Simulation summary

| compound | method | remark | result |
|---|---|---|---|
| non-crystalline Si0.78Al0.22O0.33N1.04 | r2SCAN+rVV10 | a learned potential made the glass | harmonic cV at 100 K 0.177 kJ/(kg K); harmonic cV at 150 K 0.333 kJ/(kg K); harmonic cV at 200 K 0.476 kJ/(kg K); harmonic cV at 250 K 0.601 kJ/(kg K); harmonic cV at 300 K 0.706 kJ/(kg K); harmonic cV at 400 K 0.863 kJ/(kg K) |
| non-crystalline Si0.91H0.09 (density 2.272 g/cm³) | r2SCAN+rVV10 | a learned potential made the glass | harmonic cV at 500 K 0.867 kJ/(kg K); harmonic cV at 600 K 0.892 kJ/(kg K) |